Simulation summary

PBEsol predicts that Au2 Cd1 S3 Sn1 Te1 in Cm has a formation energy of -0.2 eV per atom.